chalcopyrite AgGaS2 [I-42d], Ga vacancy / HSE06 (remark: further charges may be stable) / (+/2+) double donor level above the valence band: 0.03 eV / (+/2+) double donor level below the conduction band: 2.22 eV
C20H15Br2NO [P-1] / r2SCAN+rVV10 / shortest H–N distance: 1.06 Å / shortest C–H distance: 1.08 Å / shortest C–O distance: 1.25 Å / shortest C–N distance: 1.33 Å / NN C–C separation: 1.39 Å / shortest C–Br distance: 1.89 Å